Simulation summary

YMnInSe3 (Cmcm) | r2SCAN + spin-orbit coupling | magnetic anisotropy constant: 0.11 MJ/m³ | magnetic anisotropy energy: 0.11 meV per magnetic atom
VWCo6 (#187) | r2SCAN + spin-orbit coupling | magnetic anisotropy constant: -1.65 MJ/m³ | magnetic anisotropy energy: -0.13 meV per magnetic atom | spin magnetisation: 0.38 T
Mn8Co2C (Pmmm) | r2SCAN + spin-orbit coupling | magnetic anisotropy constant: 0.48 MJ/m³ | magnetic anisotropy energy: 0.040 meV per magnetic atom
BaCuRu5O11 (#186) | r2SCAN + spin-orbit coupling | magnetic anisotropy constant: -2.78 MJ/m³ | magnetic anisotropy energy: -0.60 meV per magnetic atom
Ba3FeO4 (#167) | r2SCAN + spin-orbit coupling | magnetic anisotropy constant: -0.74 MJ/m³ | magnetic anisotropy energy: -0.69 meV per magnetic atom
MgCrO3 (#62) | r2SCAN + spin-orbit coupling | magnetic anisotropy constant: 0.12 MJ/m³ | magnetic anisotropy energy: 0.035 meV per magnetic atom | spin magnetisation: 0.50 T
Mn2ZrSe4 (#91) | r2SCAN + spin-orbit coupling | magnetic anisotropy constant: 0.027 MJ/m³ | magnetic anisotropy energy: 0.014 meV per magnetic atom
Mn2Pd2Pt (Immm) | r2SCAN + spin-orbit coupling | magnetic anisotropy constant: 0.70 MJ/m³ | magnetic anisotropy energy: 0.16 meV per magnetic atom